Crystal & Space group & Case & Functional & Result & lab value \\
\hline
hexagonal MoTe₂(0001) covered by RuAl₂(001) & - & - & r²SCAN+rVV10 with HSE06 band edges & valence-band offset (RuAl₂ minus MoTe₂) 1.01 eV; conduction-band offset (RuAl₂ minus MoTe₂) 0.396 eV & - \\
tetragonal Zr₅Co₂Ga & I4/mcm, No. 140 & - & r2SCAN & shortest Co–Co distance 2.64 Å; Zr–Co nearest-neighbor distance 2.65 Å; Zr–Ga nearest-neighbor distance 2.89 Å & - \\
monoclinic Sr₂Ag₂In & C2/c, No. 15 & - & r2SCAN & K_0 40 GPa & - \\
Mg2PdGa3 & Pmm2 & - & r2SCAN & C11 73.4 GPa; C12 58.0 GPa; C13 20.2 GPa; C22 131 GPa; C23 85.9 GPa; C33 170 GPa & - \\
Sr2CaRhO6 & P21/c & - & r2SCAN & Rh–O nearest-neighbor distance 1.92 Å; Ca–O nearest-neighbor distance 2.26 Å; Sr–O nearest-neighbor distance 2.52 Å & - \\
monoclinic Sr₂CaAl₂P₄ & C2/m, No. 12 & - & r2SCAN & cell volume per atom 23.4 Å³ per atom & - \\
tetragonal Ca₂Pd₄SbAs₃ & P-4m2, No. 115 & - & r2SCAN & density of states at the Fermi energy 0.41 per eV per atom & - \\
trigonal Zr₈C₃N₃S₂ & P-3m1, No. 164 & - & r2SCAN & CIELAB lightness 80; CIELAB a* -3; b* (CIELAB color) 18; C* value in CIELAB color space 19 & - \\
rhombohedral Sr₂CaAg₂Al₇ & R-3m, No. 166 & - & r2SCAN & unscreened Drude plasma frequency ħω_p 4.64 eV; minimum principal-axis bare plasma energy ħω_p,min 3.83 eV; lowest plasmon energy 12.19 eV; −ε′/ε″ (633 nm) 0.41; solar absorptance α_s (opaque) 36 %; visible light transmittance of a 10 nm film 23 % & - \\
C2/m As2Te3(100) on Fm-3m LiH(100) & - & - & r²SCAN+rVV10 & work of separation W_sep 0.17 J/m2; shortest interatomic distance across the interface 3.06 Å; potential step due to the interface dipole 0.27 eV & - \\
triclinic ZnIn₂TeSe₃ & P1, No. 1 & missing Zn atom & r²SCAN+rVV10 with HSE06 band edges & emission FWHM at 300 K for electron capture in charge state -1 0.29 eV & - \\
tetragonal ScHf₄Cu & P4/mmm, No. 123 & - & rVV10 & E_f -0.04 eV atom⁻¹ & - \\
triclinic C₁₅H₂₀O₄S & P-1, No. 2 & - & r²SCAN+rVV10 & m*_DOS (electrons) 6.7 m0; conduction-band effective DOS at 300 K 4.4e+20 cm^-3; energy separation to the next conduction band 0.14 eV; hole effective mass 21 m0; hole density-of-states effective mass 11 m0; effective density of states in the valence band at 300 K 9.1e+20 cm^-3 & - \\
trigonal TlPd₂Se₃ & P-3m1, No. 164 & - & r2SCAN & bulk/shear modulus ratio 1.98; v_l 2.60 km s⁻¹; S-wave velocity V_S 1.43 km s⁻¹; average sound speed v_avg 1.59 km s⁻¹; Debye temperature 165 K; κ_L,min 0.37 W/mK & - \\
orthorhombic Li₂GeSiSe₄ & Pmn2₁, No. 31 & - & r²SCAN shifted to the HSE06 gap & refractive index extrapolated to infinite wavelength 2.66; high-frequency dielectric constant 7.09; 589 nm refractive index 3.23; optical birefringence (λ → ∞) 0.687; Δn(589 nm) 1.599; photon energy hν at the 1 per micron onset of direct absorption 2.34 eV & - \\
rhombohedral AgAuSn₂ & R3m, No. 160 & - & r2SCAN & unscreened Drude plasma frequency ħω_p 7.04 eV; minimum principal-axis bare plasma energy ħω_p,min 6.85 eV; lowest plasmon energy 11.67 eV; −ε′/ε″ (633 nm) 1.6; solar absorptance α_s (opaque) 22 %; visible light transmittance of a 10 nm film 25 % & - \\
tetragonal Au₂ZrGa & I4/mmm, No. 139 & - & r2SCAN & density of states at the Fermi level with spin-orbit coupling 0.48 per eV per atom & - \\
tetragonal ZrNbIn₂ & P4/mmm, No. 123 & - & r2SCAN & shortest In–In distance 3.02 Å; Zr–Nb nearest-neighbor distance 3.02 Å & - \\
monoclinic Cu₂InTe₃ & Cc, No. 9 & - & HSE06 & calculated band-gap energy 0.00 eV & - \\
monoclinic Pb₂(SeO₄)F₂ & C2/c, No. 15 & - & r2SCAN & C44 26.1 GPa; C55 17.1 GPa; C66 22.2 GPa; C15 -13.8 GPa; C25 3.2 GPa; C35 2.0 GPa & - \\
Ge4SiS6 & Cc & - & r²SCAN+rVV10 shifted to the HSE06 gap & refractive index extrapolated to infinite wavelength 2.78; high-frequency dielectric constant 7.71; 589 nm refractive index 3.14; optical birefringence (λ → ∞) 0.136; Δn(589 nm) 0.146; photon energy hν at the 1 per micron onset of direct absorption 2.37 eV & - \\
NaHCl2 & Pnnm & +3% uniaxial strain along [010] & DD-PBE0 & calculated band-gap energy 8.78 eV & - \\
tetragonal Tb₄As₃S & I4/mmm, No. 139 & - & r2SCAN & cell volume per atom 23.9 Å³ per atom & - \\
monoclinic Rh₂I₅Br & Cm, No. 8 & - & rVV10 & reciprocal of the direction-averaged inverse hole effective mass 1.638 m0 & - \\
tetragonal SrCa₂Ga₂ & P4/mbm, No. 127 & - & r2SCAN & ⟨q_Bader⟩(Sr) 0.82 e; ⟨q_Bader⟩(Ca) 1.30 e; ⟨q_Bader⟩(Ga) -1.71 e & - \\
tetragonal RbNa₂TaO₄ & I-42m, No. 121 & - & r²SCAN shifted to the HSE06 gap & photon energy hν at the 1 per micron onset of direct absorption 6.32 eV; calculated offset of the absorption onset above the band gap 0.75 eV; photon energy hν at the 10 per micron onset of direct absorption 7.27 eV; direct-transition absorption coefficient α(589 nm) 0.00 per μm; ideal solar cell efficiency η (thickness L = 0.5 μm, direct absorption) 0.0 % & - \\
rh-diindium trioxide & - & substitutional N on the O site & r²SCAN with HSE06 band edges & no. of unpaired electrons for defect charge +3 2; no. of unpaired electrons for defect charge +2 1; no. of unpaired electrons for defect charge +1 0.00; no. of unpaired electrons for defect charge 0 1; no. of unpaired electrons for defect charge -1 0.00 & - \\
Mg2Pt2Al & Immm & - & r2SCAN & real part of the dielectric function at 633 nm -5.4; imaginary part of the dielectric constant at a wavelength of 633 nm 4.8 & - \\
La2ZnGa7 & P-4m2 & - & r2SCAN & La 5d partial density of states at the Fermi level per eV per La atom 0.40; La 4f partial density of states at the Fermi level per eV per La atom 0.12; Zn 3d partial density of states at the Fermi level per eV per Zn atom 0.009; Ga 4s partial density of states at the Fermi level per eV per Ga atom 0.045; Ga 4p partial density of states at the Fermi level per eV per Ga atom 0.16 & - \\
Sr2Au4In3Al & P-4m2 & - & r2SCAN & resistivity × MFP, worst axis 35.3 ×10⁻¹⁶ Ω m² & - \\
monoclinic C₃H₅BrN₂O & P2₁/c, No. 14 & - & r²SCAN+rVV10 & C46 1.2 GPa & - \\
B1 lead monoselenide & - & (111) surface plane, outermost layer half a layer of Pb, subsurface Se, from the bulk band edges & r²SCAN+rVV10 & surface electron affinity (EA) 3.43 eV & PbSe (Fm-3m): surface electron affinity = 4.2 eV \\